Calculations on C₄H₂O₄Pb (space group P2₁/c, No. 14) with r²SCAN+rVV10 yield an electron occupation of the 2p subshell per carbon atom of 2.4, a centre of gravity of the occupied C 2p states with respect to the top of the valence band of -5.01 eV, an electron occupation of the 2p subshell per oxygen atom of 4.7 and a centre of gravity of the occupied O 2p states with respect to the top of the valence band of -3.17 eV. With r²SCAN+rVV10, we obtain for C8H14Cu2N6O5 (space group C2/c) an electron occupation of the 2p subshell per nitrogen atom of 3.9, a centre of gravity of the occupied N 2p states with respect to the top of the valence band of -4.63 eV, an electron occupation of the 1s subshell per hydrogen atom of 0.6 and a centre of gravity of the occupied H 1s states with respect to the top of the valence band of -6.24 eV.